DFT results

Q: What does DFT (r2SCAN) give for Au6 In1 Ti1 (C2/m)?
A: The energy above hull is 29 meV/atom, the cohesive energy is 3.68 eV/atom, the states at Fermi level is 0.27 per eV per atom, the unenhanced Sommerfeld coefficient is 5.20 mJ/(mol K²), the density is 15.82 g/cm³ and the formation energy with spin-orbit coupling is -0.248 eV/atom.